1. trigonal La3 Se6 Y1 [P3m1]: MGGAC directional harmonic mean hole mass ⟨1/mh*⟩⁻¹ 0.471 m0
2. (0 0 1) monoclinic O8 Ti1 V3 surface [Cm], outermost layer O, subsurface O, VO and V: r2SCAN meta-GGA work function Φ 4.87 eV
3. tetragonal In2 O5 Se1 Sr3 [P4/mmm]: r2SCAN meta-GGA formation enthalpy -2.34 eV/atom
4. orthorhombic As1 Be2 N3 [Cmc21]: DFT (PBEsol) long-wavelength refractive index n∞ averaged over polarisation directions 2.314
5. tetragonal Cu1 In1 Mg2 S4 [I-42m]: r2SCAN meta-GGA (remark: signs depend on the cell's orientation) ionic contribution to the electro-optic coefficient r63 -1.99 pm/V, ionic contribution to the electro-optic coefficient r41 -0.06 pm/V
6. Mg3Be3Se5Te [P3m1]: r2SCAN meta-GGA effective mass of electrons 0.39 m0
7. trigonal Co3 Fe2 Ge1 [P-3m1]: r2SCAN meta-GGA average phonon frequency of the Fe atoms 230 cm^-1, average phonon frequency of the Co atoms 220 cm^-1, average phonon frequency of the Ge atoms 191 cm^-1
8. orthorhombic Al5 Ca2 Cu4 [Fmmm]: r2SCAN meta-GGA mean Ca Bader volume 14.1 Å^3, mean Cu Bader volume 23.7 Å^3, mean Al Bader volume 14.5 Å^3